Ba2ZnGe2 [C2/m, #12] / r2SCAN / unscreened plasma energy of free electrons 1.56 eV / least unscreened plasma energy over polarisations 1.02 eV / lowest plasmon 10.36 eV / sunlight absorbed by an opaque piece 57 % / daylight through a 10 nm film 31 % / width of hyperbolic range 0.00 eV
CrTaO4 [I41md] / r2SCAN+U shifted to the HSE06 gap / onset of direct absorption at 1 per μm 4.37 eV / computed onset above band gap 0.34 eV / onset of direct absorption at 10 per μm 4.63 eV / direct absorption at 589 nm 0.00 per μm / efficiency of an ideal solar cell 0.5 μm thick by direct absorption 0.0 %
HfZrBiAs [P63mc] / r2SCAN / wavelength (dip in reflectance) 670 nm / reflectance (dip in reflectance) 44 %
Mn2VO6 [P4_2/mnm, #136], 300 K / r2SCAN+U / median free path (heat carriers) 69 nm / median speed (heat carriers) 5.0 km/s / median lifetime (heat carriers) 11 ps
RbHgGa2I8 [P-3, #147] / r2SCAN+rVV10 shifted to the HSE06 gap / refractive index at 589 nm (across c) 2.75 / refractive index at 589 nm (along c) 2.47
In2GaSe3 [C2/m, #12] / rVV10 / electron effective mass 0.12 electron masses
LaZrTaIr2 [I-4m2] / r2SCAN / mean interband ε2 from 800 to 2500 nm 25
Sn3GeO8 [R-3, #148] / HSE06 / volume 10.3 Å³ per atom
Y6WO12 [R-3, #148], neutral tungsten vacancy, W-rich conditions / r2SCAN / unrelaxed formation energy 19.63 eV / change of net moment 0.0 μB
HgAsO3 [P-31m] / r2SCAN / vibrational free energy (50 K) 69 meV/atom / vibrational free energy (100 K) 66 meV/atom / vibrational free energy (200 K) 53 meV/atom / vibrational free energy (298 K) 33 meV/atom / vibrational free energy (600 K) -63 meV/atom / vibrational free energy (1000 K) -245 meV/atom
MgFeVMo3O14 [P21] / HSE06, on the structure from r2SCAN+U / electronic permittivity 3.52
FeSc2TiO6 [P1, #1] / r2SCAN+U and HSE06 / strongest infrared line 282 cm-1 / strongest infrared line's intensity 1477 km/mol / total infrared intensity 12325 km/mol / highest polar longitudinal frequency 768 cm-1
Ta2Mo2O11 [C2/m, #12] / r2SCAN / density 6.07 g/cm³ / energy above competing phases 41 meV/atom / cohesive energy 6.41 eV/atom
LiBaPO4 [P31c], electrons / r2SCAN with spin–orbit coupling / highest power factor over relaxation time (300 K) 3.1 ×10¹⁰ W/(m K² s) / highest power factor over relaxation time (600 K) 8.5 ×10¹⁰ W/(m K² s) / highest power factor over relaxation time (900 K) 15 ×10¹⁰ W/(m K² s)
Ca5Pd2Bi [I4/mcm, #140] / r2SCAN / interband ε2 (3 eV) 8.9 / interband ε2 (5 eV) 4.9
ZnRuPd6 [P4/mmm, #123] / MACE-MPA-0 (machine-learned potential) / shear modulus (Hill average) 64.02 GPa / Young's modulus (Hill average) 169.8 GPa / elastic constant C11 213.0 GPa / elastic constant C12 143.4 GPa / elastic constant C13 135.3 GPa / elastic constant C33 208.1 GPa
Fr2NaAmF6 [Fm-3m, #225] / r2SCAN / sizes of spin moments (with spin-orbit coupling, Am) 5.20 μB / net spin moment (with spin-orbit coupling) 5.83 μB per formula unit
Sn3Ge2S10 [P-3m1], -2.4% biaxial strain in the (0001) plane / r2SCAN+rVV10 (remark: without LO-TO splitting) / highest zone-center phonon 400 cm⁻¹
Pb4SSe2Te [Imma, #74], Imma configuration, 62% heteroatomic pairs / PET-OMAD-S (machine-learned potential) / bulk modulus 48 GPa
Na3Cu3P2 [R-3m, #166] / r2SCAN shifted to the HSE06 gap / refractive index at long wavelengths 3.24 / electronic permittivity 10.5 / refractive index at 589 nm 4.44 / birefringence at long wavelengths 0.688 / birefringence at 589 nm 1.918 / onset of direct absorption at 1 per μm 1.33 eV
Rb8Au2O3 [C2/m, #12] / HSE06 / computed least direct gap 1.83 eV / computed band gap with spin-orbit coupling 1.76 eV / computed least direct gap with spin-orbit coupling 1.80 eV
PdAu4Zn3 [I4/mmm, #139] / r2SCAN (remark: metallic, and in good metals electrons carry most of the heat) / bulk over shear modulus 4.49 / longitudinal sound speed 3.62 km/s / transverse sound speed 1.50 km/s / mean sound speed 1.70 km/s / Debye temperature 202 K / minimum lattice thermal conductivity 0.59 W/(m K)
MgSiAsP [Cc, #9] / r2SCAN / field gradient Vzz (As) -17.4 ×10²¹ V/m² / field gradient's asymmetry (As) 0.83 / quadrupole coupling size (As) 131 MHz / highest NQR line (As) 72.6 MHz / field gradient Vzz (P) -6.63 ×10²¹ V/m² / field gradient's asymmetry (P) 0.94
CuZn(OH)3Cl [P2_1/m, #11] / r2SCAN+rVV10 / hole density of states mass 5.1 m_e / effective density of valence states at 300 K 2.9e+20 per cm³ / distance to the next valence band of its spin 0.23 eV